We ran r²SCAN+rVV10 with HSE06 band edges on Pt3Sn(111) on Ga2O3(100) (β-gallia structure) and found that its barrier height ΦBn is 1.12 eV.
We ran r²SCAN+rVV10 on CuBe2GaTe4 (space group I-4, #82) (temperature: 300) and found that its highest principal lattice thermal conductivity (LTC) at room temperature from an r2SCAN phonon BTE calculation is 19.43 W/m·K, its average lattice thermal conductivity κL at room temperature without isotope scattering (Boltzmann transport equation, r2SCAN) is 19.71 W/m·K, its Γ_4ph/Γ_total of heat-carrying phonons at room temperature (r2SCAN, BTE) is 9.6 %, its Λ50 at room temperature (phonon BTE, r2SCAN) is 236.1 nm, its lattice thermal conductivity along the a axis at room temperature from the Boltzmann transport equation with r2SCAN is 19.43 W/m·K and its lattice thermal conductivity along the b axis at room temperature (BTE, r2SCAN) is 19.43 W/m·K.